Crystal, Symmetry, System, Functional, Remark, Result
BaPt₃Si, P4/nmm, -, PBEsol, -, theoretical band gap 0.00 eV
BaMg₅In₂, Immm, -, r²SCAN, "metallic, and in good metals electrons carry most of the heat", bulk over shear modulus 1.51; longitudinal sound speed 4.31 km/s; transverse sound speed 2.55 km/s; mean sound speed 2.83 km/s; Debye temperature 278 K; minimum lattice thermal conductivity 0.57 W/(m K)
ZrW₂N₄, P3̄m1, -, r²SCAN, -, bulk modulus 102 GPa
Ag2GeTe3, Cmc21, -, HSE06+SOC, -, "undoped conductivity over relaxation time (c, 300 K) 0.00024 ×10¹⁸ per Ω m s; undoped conductivity over relaxation time (c, 600 K) 0.044 ×10¹⁸ per Ω m s; undoped conductivity over relaxation time (c, 900 K) 0.35 ×10¹⁸ per Ω m s"
YScCu₂Ge₂, P3̄m1, -, r²SCAN, -, bulk modulus 101 GPa
MoFe₃, P4/mmm, -, r2SCAN+SOC, -, spin magnetisation 1.60 T
SrLa₇Cu₄Sn₄O₂₄, Pm, -, r²SCAN, -, mean Bader basin volume (Sr) 16.1 Å³; mean Bader basin volume (La) 17.7 Å³; mean Bader basin volume (Cu) 8.5 Å³; mean Bader basin volume (Sn) 9.7 Å³; mean Bader basin volume (O) 12.6 Å³
Sn₄Zn₂S₃Se₃, C2/m, under 6 GPa pressure, r²SCAN, -, volume 21.2 Å³/atom
ScHf₃C₄, P2/c, -, r²SCAN, -, energy of formation -0.92 eV/atom
LaCoRhSn₂, P4/nmm, 119Sn nuclear gamma resonance (NGR) spectrum, r²SCAN, -, mean isomer shift against CaSnO3 or SnO2 1.73 mm/s
HfGeS3, Pnma, -, HSE06+D3, -, volume 21.7 Å³/atom
Fr₂KSbBr₆, Fm3̄m, -, r2SCAN+rVV10, -, mean Bader basin volume (Fr) 48.7 Å³; mean Bader basin volume (K) 19.3 Å³; mean Bader basin volume (Sb) 19.5 Å³; mean Bader basin volume (Br) 43.2 Å³
Zr, R3̄m, -, r²SCAN, -, permittivity at 633 nm (ε1) -2.1; permittivity at 633 nm (ε2) 24
Pt₆MgAl, Fm3̄m, -, PET-OMat-S (machine-learned potential), -, bulk modulus 187 GPa
Ag₃NbTe₂S₂, Cmm2, -, r2SCAN and r2SCAN+rVV10, signs depend on the cell's orientation, Pockels coefficient (r51) -1.61 pm/V; Pockels coefficient (r33) 1.19 pm/V; Pockels coefficient (r13) -0.36 pm/V; Pockels coefficient (r42) -0.23 pm/V; Pockels coefficient (r23) -0.01 pm/V
SrRhP, P2₁3, -, r²SCAN, -, absorption of a small sphere in water (400 to 700 nm) 18 μm²/μm³; absorption of a small sphere in water (700 to 1350 nm) 6.8 μm²/μm³